DFT results

| Compound | Symmetry | Case | Functional | Result |
|---|---|---|---|---|
| Cu6Fe2SnS8(1 0 0) slab | P-4m2, #115 | terminated by Cu2S2 over CuFe2S2 and, on the other side, terminated by CuSnS2 over Cu2S2 | r2SCAN | mean specific surface energy 0.57 J/m^2; half the trace of the mean surface stress tensor (tensile positive) 0.4 N/m |
| cubic perovskite KMnF3 | Pm-3m | (210) surface, ending in MnF2 over KF and, on the other side, ending in KF over MnF2 | r2SCAN+U | mean specific surface energy 0.68 J/m^2; height of occupied surface states above the valence-band maximum (VBM) 0.38 eV; unoccupied surface-state position below the conduction band edge 1.38 eV; half the trace of the mean surface stress tensor (tensile positive) 0.5 N/m |
| NdNiC2 | Amm2 | (100) surface, ending in NiC2 over Nd and, on the other side, ending in Nd over NiC2 | r2SCAN | mean specific surface energy 1.74 J/m^2; half the trace of the mean surface stress tensor (tensile positive) 0.9 N/m |
| Eu8In3(0 1 0) slab | P-1, #2 | terminated by In over 2 Eu and, on the other side, terminated by Eu over Eu2In | r2SCAN | mean specific surface energy 0.67 J/m^2; half the trace of the mean surface stress tensor (tensile positive) 0.3 N/m |